Calculated properties

When Au7Ca (Fm-3m) is calculated with r2SCAN, the interband contribution to ε2 at 0.5 eV is 32, the interband contribution to ε2 at 0.75 eV is 56, the interband contribution to ε2 at 1 eV is 39, the interband contribution to ε2 at 1.25 eV is 23, the interband contribution to ε2 at 1.5 eV is 14 and the interband contribution to ε2 at 2 eV is 9.5.